Q: What does r²SCAN give for orthorhombic ZrVAl [Imma, no. 74]?
A: The field gradient Vzz (Zr) is -4.28 ×10²¹ V/m², the field gradient's asymmetry (Zr) is 0.23, the quadrupole coupling size (Zr) is 18.2 MHz, the highest NQR line (Zr) is 5.40 MHz, the field gradient Vzz (V) is -1.56 ×10²¹ V/m² and the field gradient's asymmetry (V) is 0.30.

Task: estimate the r²SCAN result for trigonal LiAcPt2Ge2 [P-3m1, no. 164].
Answer: field gradient Vzz (Ge) 5.40 ×10²¹ V/m², field gradient's asymmetry (Ge) 0.00, quadrupole coupling size (Ge) 25.6 MHz and highest NQR line (Ge) 4.26 MHz

Task: estimate the r²SCAN result for tetragonal VCr2Si [P4_2/mmc, no. 131].
Answer: field gradient Vzz (V) 3.20 ×10²¹ V/m², field gradient's asymmetry (V) 0.08, quadrupole coupling size (V) 4.03 MHz, highest NQR line (V) 0.862 MHz, field gradient Vzz (Cr) 1.16 ×10²¹ V/m² and field gradient's asymmetry (Cr) 0.78

Task: estimate the r2SCAN+rVV10 result for monoclinic Au3Sn2Bi2 [C2/m, no. 12].
Answer: field gradient Vzz (Sn) 9.96 ×10²¹ V/m², field gradient's asymmetry (Sn) 0.07, field gradient Vzz (Bi) 14.2 ×10²¹ V/m², field gradient's asymmetry (Bi) 0.46, quadrupole coupling size (Bi) 145 MHz and highest NQR line (Bi) 23.7 MHz